Simulation summary

| Crystal | Space group | Theory | Result |
|---|---|---|---|
| In3Ga2As4Bi | R3m | DFT-r2SCAN | unit cell volume (hexagonal axes) 839.4 Å³; number of atoms in the cell 30 |
| BP | R-3m | TM | unit-cell volume (hexagonal axes, Z = 6) 138.1 Å³ |